DFT results

| formula | symmetry | theory | cell volume per atom [Å^3/atom] |
|---|---|---|---|
| NiCoMnF6 | P-31c | r²SCAN+U | 12 |